Computed values

r²SCAN+rVV10 run on Bi3Te (space group Pmm2) finished: unit-cell volume = 134.9 Å³, number of formula units Z = 1, volume per atom = 33.72 Å³
MACE-MPA-0 (machine-learned potential) run on dipotassium disilicate (space group I4₁/a, No. 88) finished: cell volume V (Z = 8) = 1213 Å³
r2SCAN meta-GGA run on Ca₃RhSr (space group P1̄, No. 2) finished: cell volume V (Z = 2) = 360.2 Å³, volume per atom = 36.02 Å³
r2SCAN meta-GGA run on Ca₄HfO₆ (space group R3̄c, No. 167) finished: volume of the unit cell (hexagonal axes, Z = 6) = 899.6 Å³, volume per atom = 13.63 Å³